Calculated properties

VRu2Ir (space group Ama2), 193Ir Mössbauer spectrum / DFT-r2SCAN / isomeric shift of iridium referred to Ir metal 1.22 mm/s
hexagonal MgB2(0001) with a cubic LaB6(111) overlayer / r2SCAN+rVV10 / interfacial work of separation 2.85 J/m^2 / shortest distance across the interface 1.75 Å / work function of LaB6 minus that of MgB2 -1.34 eV
tetragonal RbLaMo2O8 (space group P4/nnc), at 300 K / DFT-r2SCAN / a-axis lattice thermal conductivity 1.7 W/(m·K) / lattice thermal conductivity along [010] 1.7 W/(m·K) / κ_lat (c axis) 2.1 W/(m·K)
ScTl2InCl6 (space group R3), -1.5% uniaxial strain along [1-100] / DFT-PBEsol / static dielectric constant 14.2
cubic Ti6AuZn (space group Pm-3) / DFT-r2SCAN / magnetic moment per atom 0.00 μ_B/atom
orthorhombic RbK6O2 (space group Ibam) / DFT-HSE06 / computed bandgap 0.00 eV
Ba2CdThS5 (space group Cmc21) / r2SCAN+rVV10 / E_hull 23 meV atom⁻¹ / cohesive energy Ec 5.12 eV per atom / ρ_calc 5.29 g cm⁻³ / formation enthalpy with spin-orbit coupling -2.064 eV per atom
Lu2Ti4O11 (space group C2/c) / DFT-r2SCAN / compression modulus 169 GPa
tetragonal CdZn3Se4 (space group P-4m2) / DFT (LDA) / volume 22.9 Å³/atom
triclinic Cu2InAlSe2S2 (space group P1) / DFT-r2SCAN / hole eff. mass (20° from [101]) 0.46 m_e / hole effective mass mh* at 9° from [010] 1.3 m_e / hole eff. mass (14° from [1−1−1]) 4.2 m_e
orthorhombic HgZnSe2 (space group Pmn21) / r2SCAN+rVV10 and r2SCAN / wavenumber of the most intense infrared band 161 cm⁻¹ / integrated molar absorption coefficient of the strongest IR band 155 km/mol / IR intensity summed over all modes 783 km/mol / highest LO frequency of the IR-active modes 233 cm⁻¹
tetragonal CdAs2 (space group I4122) / r2SCAN+rVV10 / compression modulus 48 GPa